Computed values

formula & space group & system & method & computed band gap E_g [eV] \\
\hline
Ti2IrSi2 & Immm & - & vdW-DF2 & 0.00 \\
ordered Sn0.25Ge0.5Si0.25S2 & P-4, no. 81 & at the lattice parameters of SnGe2SiSe8 & HSE & 3.40 \\